monoclinic HfO2 (P21/c), In on Hf's site next to interstitial Cu
functional: r²SCAN
metastable (0/-1) charge transition level above the VBM: 4.38 eV